{"compound": "GaSbS3", "space_group": "Pnma", "system": "electron transport", "method": "HSE06 + spin-orbit coupling", "S at carrier concentration 1e+18 cm⁻³ and T = 900 K [μV/K]": -593, "S at carrier concentration 1e+19 cm⁻³ and T = 900 K [μV/K]": -396, "S at carrier concentration 1e+20 cm⁻³ and T = 900 K [μV/K]": -210, "S at carrier concentration 1e+21 cm⁻³ and T = 900 K [μV/K]": -82}
{"compound": "BiBO3", "space_group": "P21/c", "system": "electrons", "method": "r2SCAN + spin-orbit coupling", "S at carrier concentration 1e+18 cm⁻³ and T = 900 K [μV/K]": -818, "S at carrier concentration 1e+19 cm⁻³ and T = 900 K [μV/K]": -620, "S at carrier concentration 1e+20 cm⁻³ and T = 900 K [μV/K]": -421, "S at carrier concentration 1e+21 cm⁻³ and T = 900 K [μV/K]": -221}
{"compound": "Cu2La2O2SeS", "space_group": "P4mm", "system": "electron transport", "method": "r2SCAN + spin-orbit coupling", "S at carrier concentration 1e+18 cm⁻³ and T = 900 K [μV/K]": -614, "S at carrier concentration 1e+19 cm⁻³ and T = 900 K [μV/K]": -416, "S at carrier concentration 1e+20 cm⁻³ and T = 900 K [μV/K]": -225, "S at carrier concentration 1e+21 cm⁻³ and T = 900 K [μV/K]": -99}
{"compound": "MoLi6N4", "space_group": "P42/nmc", "system": "valence-band holes", "method": "r2SCAN + spin-orbit coupling", "S at carrier concentration 1e+18 cm⁻³ and T = 900 K [μV/K]": 799, "S at carrier concentration 1e+19 cm⁻³ and T = 900 K [μV/K]": 601, "S at carrier concentration 1e+20 cm⁻³ and T = 900 K [μV/K]": 404, "S at carrier concentration 1e+21 cm⁻³ and T = 900 K [μV/K]": 216}
{"compound": "willemite-type zinc germanate", "system": "valence-band holes", "method": "r2SCAN + spin-orbit coupling", "remark": "The holes are so heavy that they may hop rather than move in bands, which the calculation assumes", "S at carrier concentration 1e+18 cm⁻³ and T = 900 K [μV/K]": 850, "S at carrier concentration 1e+19 cm⁻³ and T = 900 K [μV/K]": 652, "S at carrier concentration 1e+20 cm⁻³ and T = 900 K [μV/K]": 454, "S at carrier concentration 1e+21 cm⁻³ and T = 900 K [μV/K]": 254}
{"compound": "BaMg2(PO4)2", "space_group": "R-3", "system": "electrons", "method": "HSE06 + spin-orbit coupling", "S at carrier concentration 1e+18 cm⁻³ and T = 900 K [μV/K]": -529, "S at carrier concentration 1e+19 cm⁻³ and T = 900 K [μV/K]": -333, "S at carrier concentration 1e+20 cm⁻³ and T = 900 K [μV/K]": -152}
{"compound": "SrHfO3", "space_group": "Pnma", "system": "holes", "method": "HSE06 + spin-orbit coupling", "S at carrier concentration 1e+18 cm⁻³ and T = 900 K [μV/K]": 900, "S at carrier concentration 1e+19 cm⁻³ and T = 900 K [μV/K]": 702, "S at carrier concentration 1e+20 cm⁻³ and T = 900 K [μV/K]": 504, "S at carrier concentration 1e+21 cm⁻³ and T = 900 K [μV/K]": 306}
{"compound": "K3LuV2O8", "space_group": "P-3m1", "system": "electrons", "method": "r2SCAN + spin-orbit coupling", "S at carrier concentration 1e+18 cm⁻³ and T = 900 K [μV/K]": -775, "S at carrier concentration 1e+19 cm⁻³ and T = 900 K [μV/K]": -576, "S at carrier concentration 1e+20 cm⁻³ and T = 900 K [μV/K]": -379, "S at carrier concentration 1e+21 cm⁻³ and T = 900 K [μV/K]": -189}
{"compound": "Mo3CsSe3", "space_group": "P63/m", "system": "electron transport", "method": "r2SCAN + spin-orbit coupling", "remark": "The undoped crystal's own electrons and holes change the coefficient by 10 μV/K or more up to 10²⁰ per cm³ at 300 K, up to 10²⁰ at 600 K and up to 10²¹ at 900 K, and the second set's often at heavier doping and lower temperature too. Those values hang on the gap, and on giving electrons and holes the same relaxation time. r2SCAN usually makes a gap too narrow. HSE06 gives these bands a gap of 0.02 eV", "S at carrier concentration 1e+18 cm⁻³ and T = 900 K [μV/K]": -7, "S at carrier concentration 1e+19 cm⁻³ and T = 900 K [μV/K]": -7, "S at carrier concentration 1e+20 cm⁻³ and T = 900 K [μV/K]": -6, "S at carrier concentration 1e+21 cm⁻³ and T = 900 K [μV/K]": -15}
{"compound": "TiIrZnAl", "space_group": "F-43m", "system": "holes", "method": "r2SCAN + spin-orbit coupling", "remark": "The undoped crystal's own electrons and holes change the coefficient by 10 μV/K or more up to 10¹⁹ per cm³ at 600 K and up to 10²⁰ at 900 K, and the second set's often at heavier doping and lower temperature too. Those values hang on the gap, and on giving electrons and holes the same relaxation time. HSE06 gives these bands a gap of 0.71 eV", "S at carrier concentration 1e+18 cm⁻³ and T = 900 K [μV/K]": 76, "S at carrier concentration 1e+19 cm⁻³ and T = 900 K [μV/K]": 105, "S at carrier concentration 1e+20 cm⁻³ and T = 900 K [μV/K]": 278, "S at carrier concentration 1e+21 cm⁻³ and T = 900 K [μV/K]": 230}
{"compound": "GaInZnSe3S", "space_group": "P1", "system": "valence-band holes", "method": "r2SCAN + spin-orbit coupling", "S at carrier concentration 1e+18 cm⁻³ and T = 900 K [μV/K]": 736, "S at carrier concentration 1e+19 cm⁻³ and T = 900 K [μV/K]": 539, "S at carrier concentration 1e+20 cm⁻³ and T = 900 K [μV/K]": 344, "S at carrier concentration 1e+21 cm⁻³ and T = 900 K [μV/K]": 169}
{"compound": "Ba2Bi2O7", "space_group": "Imma", "system": "electrons", "method": "r2SCAN + spin-orbit coupling", "remark": "The undoped crystal's own electrons and holes change the coefficient by 10 μV/K or more up to 10¹⁸ per cm³ at 600 K and up to 10¹⁹ at 900 K, and the second set's often at heavier doping and lower temperature too. Those values hang on the gap, and on giving electrons and holes the same relaxation time. r2SCAN usually makes a gap too narrow. HSE06 gives these bands a gap of 1.47 eV", "S at carrier concentration 1e+18 cm⁻³ and T = 900 K [μV/K]": -304, "S at carrier concentration 1e+19 cm⁻³ and T = 900 K [μV/K]": -289, "S at carrier concentration 1e+20 cm⁻³ and T = 900 K [μV/K]": -134}
{"compound": "Rh8Sr3B6", "space_group": "Fmmm", "system": "electron transport", "method": "HSE06 + spin-orbit coupling", "S at carrier concentration 1e+18 cm⁻³ and T = 900 K [μV/K]": 5, "S at carrier concentration 1e+19 cm⁻³ and T = 900 K [μV/K]": 5, "S at carrier concentration 1e+20 cm⁻³ and T = 900 K [μV/K]": 5, "S at carrier concentration 1e+21 cm⁻³ and T = 900 K [μV/K]": 9}
{"compound": "Sn2SrBa3O6", "space_group": "P-3m1", "system": "valence-band holes", "method": "HSE06 + spin-orbit coupling", "S at carrier concentration 1e+18 cm⁻³ and T = 900 K [μV/K]": 642, "S at carrier concentration 1e+19 cm⁻³ and T = 900 K [μV/K]": 444, "S at carrier concentration 1e+20 cm⁻³ and T = 900 K [μV/K]": 253, "S at carrier concentration 1e+21 cm⁻³ and T = 900 K [μV/K]": 102}
{"compound": "Mg2SeS", "space_group": "P-4m2", "system": "valence-band holes", "method": "r2SCAN + spin-orbit coupling", "S at carrier concentration 1e+18 cm⁻³ and T = 900 K [μV/K]": 823, "S at carrier concentration 1e+19 cm⁻³ and T = 900 K [μV/K]": 624, "S at carrier concentration 1e+20 cm⁻³ and T = 900 K [μV/K]": 427, "S at carrier concentration 1e+21 cm⁻³ and T = 900 K [μV/K]": 233}
{"compound": "BaSn2IF5", "space_group": "Pmma", "system": "electrons", "method": "HSE06 + spin-orbit coupling", "S at carrier concentration 1e+18 cm⁻³ and T = 900 K [μV/K]": -627, "S at carrier concentration 1e+19 cm⁻³ and T = 900 K [μV/K]": -431, "S at carrier concentration 1e+20 cm⁻³ and T = 900 K [μV/K]": -254, "S at carrier concentration 1e+21 cm⁻³ and T = 900 K [μV/K]": -130}
{"compound": "terbium formate", "space_group": "R3m", "system": "valence-band holes", "method": "hybrid DFT (HSE06)", "S at carrier concentration 1e+18 cm⁻³ and T = 900 K [μV/K]": 860, "S at carrier concentration 1e+19 cm⁻³ and T = 900 K [μV/K]": 662, "S at carrier concentration 1e+20 cm⁻³ and T = 900 K [μV/K]": 464, "S at carrier concentration 1e+21 cm⁻³ and T = 900 K [μV/K]": 263}
{"compound": "copper zinc silicon selenide", "space_group": "I-4", "system": "valence-band holes", "method": "r2SCAN + spin-orbit coupling", "remark": "The undoped crystal's own electrons and holes change the coefficient by 10 μV/K or more up to 10¹⁸ per cm³ at 900 K, and the second set's often at heavier doping and lower temperature too. Those values hang on the gap, and on giving electrons and holes the same relaxation time. r2SCAN usually makes a gap too narrow. HSE06 gives these bands a gap of 1.87 eV", "S at carrier concentration 1e+18 cm⁻³ and T = 900 K [μV/K]": 728, "S at carrier concentration 1e+19 cm⁻³ and T = 900 K [μV/K]": 558, "S at carrier concentration 1e+20 cm⁻³ and T = 900 K [μV/K]": 362, "S at carrier concentration 1e+21 cm⁻³ and T = 900 K [μV/K]": 181}
{"compound": "Ag2ScInO4", "space_group": "P-3m1", "system": "electrons", "method": "r2SCAN + spin-orbit coupling", "S at carrier concentration 1e+18 cm⁻³ and T = 900 K [μV/K]": -517, "S at carrier concentration 1e+19 cm⁻³ and T = 900 K [μV/K]": -325, "S at carrier concentration 1e+20 cm⁻³ and T = 900 K [μV/K]": -145}
{"compound": "Ba2NO6H3", "space_group": "P-62m", "system": "electron transport", "method": "r2SCAN + spin-orbit coupling", "remark": "The electrons are so heavy that they may hop rather than move in bands, which the calculation assumes", "S at carrier concentration 1e+18 cm⁻³ and T = 900 K [μV/K]": -790, "S at carrier concentration 1e+19 cm⁻³ and T = 900 K [μV/K]": -591, "S at carrier concentration 1e+20 cm⁻³ and T = 900 K [μV/K]": -393, "S at carrier concentration 1e+21 cm⁻³ and T = 900 K [μV/K]": -194}
{"compound": "wadeite-type potassium tetrasilicate", "system": "valence-band holes", "method": "r2SCAN + spin-orbit coupling", "S at carrier concentration 1e+18 cm⁻³ and T = 900 K [μV/K]": 800, "S at carrier concentration 1e+19 cm⁻³ and T = 900 K [μV/K]": 602, "S at carrier concentration 1e+20 cm⁻³ and T = 900 K [μV/K]": 403, "S at carrier concentration 1e+21 cm⁻³ and T = 900 K [μV/K]": 205}
{"compound": "GaS2", "space_group": "P-1", "system": "electron transport", "method": "HSE06 + spin-orbit coupling", "S at carrier concentration 1e+18 cm⁻³ and T = 900 K [μV/K]": -656, "S at carrier concentration 1e+19 cm⁻³ and T = 900 K [μV/K]": -459, "S at carrier concentration 1e+20 cm⁻³ and T = 900 K [μV/K]": -269, "S at carrier concentration 1e+21 cm⁻³ and T = 900 K [μV/K]": -100}
{"compound": "ScCuBaTe3", "space_group": "Cmcm", "system": "valence-band holes", "method": "r2SCAN + spin-orbit coupling", "remark": "The undoped crystal's own electrons and holes change the coefficient by 10 μV/K or more up to 10¹⁹ per cm³ at 600 K and up to 10¹⁹ at 900 K, and the second set's often at heavier doping and lower temperature too. Those values hang on the gap, and on giving electrons and holes the same relaxation time. r2SCAN usually makes a gap too narrow. HSE06 gives these bands a gap of 0.60 eV", "S at carrier concentration 1e+18 cm⁻³ and T = 900 K [μV/K]": 51, "S at carrier concentration 1e+19 cm⁻³ and T = 900 K [μV/K]": 140, "S at carrier concentration 1e+20 cm⁻³ and T = 900 K [μV/K]": 176, "S at carrier concentration 1e+21 cm⁻³ and T = 900 K [μV/K]": 59}
{"compound": "BaGe2As2", "space_group": "P42mc", "system": "electron transport", "method": "r2SCAN + spin-orbit coupling", "remark": "The undoped crystal's own electrons and holes change the coefficient by 10 μV/K or more up to 10¹⁸ per cm³ at 600 K and up to 10¹⁹ at 900 K, and the second set's often at heavier doping and lower temperature too. Those values hang on the gap, and on giving electrons and holes the same relaxation time. r2SCAN usually makes a gap too narrow. HSE06 gives these bands a gap of 0.69 eV", "S at carrier concentration 1e+18 cm⁻³ and T = 900 K [μV/K]": -74, "S at carrier concentration 1e+19 cm⁻³ and T = 900 K [μV/K]": -314, "S at carrier concentration 1e+20 cm⁻³ and T = 900 K [μV/K]": -244, "S at carrier concentration 1e+21 cm⁻³ and T = 900 K [μV/K]": -86}
{"compound": "Sr2Al2O5", "space_group": "Ima2", "system": "holes", "method": "r2SCAN + spin-orbit coupling", "S at carrier concentration 1e+18 cm⁻³ and T = 900 K [μV/K]": 707, "S at carrier concentration 1e+19 cm⁻³ and T = 900 K [μV/K]": 509, "S at carrier concentration 1e+20 cm⁻³ and T = 900 K [μV/K]": 311, "S at carrier concentration 1e+21 cm⁻³ and T = 900 K [μV/K]": 128}
{"compound": "Nb2Mg4O9", "space_group": "P-3c1", "system": "electron transport", "method": "HSE06 + spin-orbit coupling", "S at carrier concentration 1e+18 cm⁻³ and T = 900 K [μV/K]": -715, "S at carrier concentration 1e+19 cm⁻³ and T = 900 K [μV/K]": -517, "S at carrier concentration 1e+20 cm⁻³ and T = 900 K [μV/K]": -321}
{"compound": "C12H12F4O8Zn", "space_group": "P-1", "system": "electron transport", "method": "HSE06 + spin-orbit coupling", "S at carrier concentration 1e+18 cm⁻³ and T = 900 K [μV/K]": -721, "S at carrier concentration 1e+19 cm⁻³ and T = 900 K [μV/K]": -522, "S at carrier concentration 1e+20 cm⁻³ and T = 900 K [μV/K]": -322, "S at carrier concentration 1e+21 cm⁻³ and T = 900 K [μV/K]": -111}
{"compound": "InScCu2O4", "space_group": "P-3m1", "system": "electron transport", "method": "HSE06 + spin-orbit coupling", "S at carrier concentration 1e+18 cm⁻³ and T = 900 K [μV/K]": -561, "S at carrier concentration 1e+19 cm⁻³ and T = 900 K [μV/K]": -364, "S at carrier concentration 1e+20 cm⁻³ and T = 900 K [μV/K]": -175}
{"compound": "KCdCO3F", "space_group": "P-6c2", "system": "valence-band holes", "method": "HSE06 + spin-orbit coupling", "remark": "The holes are so heavy that they may hop rather than move in bands, which the calculation assumes", "S at carrier concentration 1e+18 cm⁻³ and T = 900 K [μV/K]": 867, "S at carrier concentration 1e+19 cm⁻³ and T = 900 K [μV/K]": 668, "S at carrier concentration 1e+20 cm⁻³ and T = 900 K [μV/K]": 469, "S at carrier concentration 1e+21 cm⁻³ and T = 900 K [μV/K]": 268}
{"compound": "Cd4OS3", "space_group": "Pmn21", "system": "holes", "method": "r2SCAN + spin-orbit coupling", "remark": "The undoped crystal's own electrons and holes change the coefficient by 10 μV/K or more up to 10¹⁸ per cm³ at 900 K, and the second set's often at heavier doping and lower temperature too. Those values hang on the gap, and on giving electrons and holes the same relaxation time. r2SCAN usually makes a gap too narrow. HSE06 gives these bands a gap of 1.77 eV", "S at carrier concentration 1e+18 cm⁻³ and T = 900 K [μV/K]": 726, "S at carrier concentration 1e+19 cm⁻³ and T = 900 K [μV/K]": 554, "S at carrier concentration 1e+20 cm⁻³ and T = 900 K [μV/K]": 359, "S at carrier concentration 1e+21 cm⁻³ and T = 900 K [μV/K]": 176}
{"compound": "AlCd2AgSe4", "space_group": "I-42m", "system": "valence-band holes", "method": "r2SCAN + spin-orbit coupling", "S at carrier concentration 1e+18 cm⁻³ and T = 900 K [μV/K]": 773, "S at carrier concentration 1e+19 cm⁻³ and T = 900 K [μV/K]": 582, "S at carrier concentration 1e+20 cm⁻³ and T = 900 K [μV/K]": 385, "S at carrier concentration 1e+21 cm⁻³ and T = 900 K [μV/K]": 194}
{"compound": "tetragonal lanthanum niobate", "system": "valence-band holes", "method": "r2SCAN + spin-orbit coupling", "S at carrier concentration 1e+18 cm⁻³ and T = 900 K [μV/K]": 865, "S at carrier concentration 1e+19 cm⁻³ and T = 900 K [μV/K]": 666, "S at carrier concentration 1e+20 cm⁻³ and T = 900 K [μV/K]": 468, "S at carrier concentration 1e+21 cm⁻³ and T = 900 K [μV/K]": 270}